r2SCAN+rVV10 predicts that Mo1 Nb1 Se1 Te3 [P3m1, No. 156] (-1.5% biaxial strain parallel to (0001)) (remark: doubtful: two programs disagree under rVV10) has a net spin moment of 0.14 Bohr magnetons per atom.